Calculated properties

The Al–C complex (Al_{Zr}–C_{O}) in monoclinic ZrO2 (P2_1/c, monoclinic) was studied in hybrid DFT (HSE06) (remark: the host may rearrange around Al_Zr–C_O(+5); Al_Zr–C_O(+5) may not be converged), where its metastable transition level (+5/+4) above Ev equals 3.24 eV and its metastable transition level (+5/+4) below Ec equals 1.97 eV.
Within DFT (r2SCAN), the vacancy–H complex (V_{Hf}–H_{i}) in o-HfO2 (Pca2_1, orthorhombic) (remark: v_Hf–H_i(-5) may not be converged) is found to have a metastable transition level (-4/-5) above Ev of 3.28 eV.
B on Al's site next to C on N's site in wurtzite AlN (P63mc) was studied in PBE0, where its metastable double donor level (+2/+1) above Ev equals 1.53 eV and its metastable donor level (+1/0) above Ev equals 1.48 eV.